Calculated properties

Sc3Hf5N8 (R-3m) by DFT (r2SCAN) -> average Bader charge of Sc 1.76 e, average Bader charge of Hf 2.11 e, average Bader charge of N -1.98 e